SiGe3O8 (P-4m2) was studied in MACE-MPA-0 (machine-learned potential), where its volume of the unit cell equals 242.8 Å³ and its number of formula units Z equals 1.

Within r2SCAN+rVV10, NbO2(ClO2) (C2) is found to have a volume of the unit cell of 353.3 Å³ and a number of formula units Z of 4.

Lu3Ge2F17 (P-1, no. 2) was studied in r2SCAN, where its unit-cell volume equals 604.1 Å³ and its number of atoms in the cell equals 44.

Nb3PdH3 (P4/mmm) was studied in r2SCAN, where its unit cell volume equals 74.55 Å³, its number of formula units Z equals 1 and its volume per atom equals 10.65 Å³.

Within HSE06, Cd3PbTe4 (P-43m) is found to have a volume of the conventional unit cell (8 atoms) of 307.5 Å³ and a volume per atom of 38.43 Å³.

V5Mn6Si (Cmmm, no. 65) was studied in PBEsol, where its unit cell volume (Z = 2) equals 273.3 Å³.

Within r2SCAN, Pb5Hf2Ti3O15 (Pmm2, no. 25) is found to have a unit-cell volume (25 atoms) of 337.2 Å³.

Within PBEsol, ordered W0.5Mo0.5Rh (P4/mmm, no. 123) is found to have a unit cell volume of 57.46 Å³ and a number of atoms in the cell of 4.

Ag3SO4 (P-3m1, no. 164) was studied in r2SCAN, where its volume of the unit cell (16 atoms) equals 241.8 Å³.

Mn2Co4SiAs (I4_1/amd, no. 141) was studied in r2SCAN, where its cell volume V (32 atoms) equals 361.9 Å³.

Within Tersoff (force field), 4H-Ge is found to have a unit cell volume (8 atoms) of 180.9 Å³ and a volume per atom of 22.61 Å³.

Within PBE, pyrite FeS2 is found to have a conventional cell volume (12 atoms) of 157.9 Å³ and a volume per atom of 13.16 Å³.

Within r2SCAN, Ti4Pt4Sn3Si (Pmm2, no. 25) is found to have a cell volume V of 228.1 Å³, a number of formula units Z of 1 and a volume per atom of 19.01 Å³.

Within PET-OMAD-S (machine-learned potential), Ta4CdC3 (P63/mmc) is found to have a volume of the conventional unit cell (16 atoms) of 209.5 Å³ and a volume per atom of 13.09 Å³.

NbPd6Sb (P4/mmm, no. 123) was studied in HSE06, where its unit cell volume (Z = 1) equals 125.1 Å³.

Within r2SCAN, Y4B3 (Cmcm) is found to have a volume of the conventional unit cell (28 atoms) of 572.6 Å³.

A15 Nb3Ga was studied in r2SCAN, where its unit-cell volume (Z = 2) equals 137.7 Å³.

CsCaH3 (Pm-3m, no. 221) was studied in PBE+D3(BJ), where its volume of the unit cell equals 95.86 Å³ and its number of formula units Z equals 1.

Bi2MgTe4 (R-3m, no. 166) was studied in r2SCAN+rVV10, where its volume of the conventional unit cell (hexagonal axes) equals 684.2 Å³ and its number of formula units Z equals 3.

CsCl-type IrAl was studied in r2SCAN, where its cell volume V (2 atoms) equals 26.83 Å³.

MgSi2 (R-3m) was studied in PBEsol, where its unit cell volume (hexagonal axes) equals 170.8 Å³ and its number of formula units Z equals 3.

Within r2SCAN, NaTl (P6_3/mmc, no. 194) is found to have a volume of the unit cell of 237.0 Å³ and a number of formula units Z of 4.

Within PBEsol, AuSb (Fm-3m) is found to have a cell volume (Z = 4) of 180.8 Å³.

Within r2SCAN, DyNi4B (P6/mmm, no. 191) is found to have a unit cell volume (Z = 2) of 144.7 Å³ and a volume per atom of 12.06 Å³.